r2SCAN+DMFT at 600 K with a fixed double counting predicts that TbFe6Al6 (Immm) has a resistivity change with the assumed scattering rate scaled by 0.1 of 7 %, a DMFT power factor in the paramagnetic state at 600 K of 0.0 μW/(cm K²) and a paramagnetic DMFT electronic thermal conductivity at 600 K of 10.5 W/m·K.
r2SCAN+DMFT at 600 K with a fixed double counting predicts that Zr2Mn3Ni intermetallic (R-3m) has a resistivity change with the assumed scattering rate scaled by 0.1 of 11 %, a DMFT power factor in the paramagnetic state at 600 K of 0.0 μW/(cm K²) and a paramagnetic DMFT electronic thermal conductivity at 600 K of 12.7 W/m·K.
r2SCAN+DMFT at 600 K with J = 0.2 eV and a fixed double counting gives MnCo3Ge2 (P-3m1) (j: 0.2, double counting: fixed, bands: r2scan, kelvin: 600) a resistivity change with the assumed scattering rate scaled by 0.1 of 29 % and a paramagnetic DMFT electronic thermal conductivity at 600 K of 13.6 W/m·K.